DFT results

According to r2SCAN+rVV10, Sn2SiGeO8 (space group Immm, No. 71) has a unit cell volume of 489.8 Å³ and a number of formula units Z of 4.
According to GGA-PBEsol, Zr2SiGeO8 (space group I-4) has a unit cell volume of 242.5 Å³ and a number of formula units Z of 2.
At the vdW-DF2 level, Mg4CdSSe4 (space group Imm2, No. 44) shows a cell volume V of 554.7 Å³ and a number of formula units Z of 2.
According to r²SCAN, Na5H(OH)4 (space group C2, No. 5) has a conventional cell volume (28 atoms) of 289.2 Å³.
At the GGA-PBEsol level, Hf3Pd2 (space group I4/mmm, No. 139) shows a unit cell volume (Z = 2) of 185.6 Å³.
According to BEEF-vdW, CoTi2S4 (space group C2/m, No. 12) has a cell volume V (Z = 2) of 221.2 Å³.
According to SevenNet-l3i5 (machine-learned potential), Au2Ag2Ga (space group P4/mbm, No. 127) has a conventional cell volume of 192.7 Å³ and a number of formula units Z of 2.
According to r2SCAN+rVV10, Rb2CaHg2Se4 (space group C2/m, No. 12) has a unit cell volume (Z = 2) of 535.3 Å³.
At the GGA-PBEsol level, Cd2C (space group Fm-3m, No. 225) shows a unit cell volume (12 atoms) of 192.8 Å³ and a volume per atom of 16.07 Å³.
At the WC level, ordered Hf0.5Zr0.5GeAs (space group P4mm, No. 99) shows a cell volume V (6 atoms) of 110.0 Å³.
According to r²SCAN, ScV2Al4 (space group I4/mmm, No. 139) has a unit-cell volume of 226.8 Å³ and a number of atoms in the cell of 14.
According to rigid-ion Morse (force field), Sr2SnTiO6 (space group I4/m, No. 87) (remark: doubtful) has a unit cell volume of 254.7 Å³ and a number of formula units Z of 2.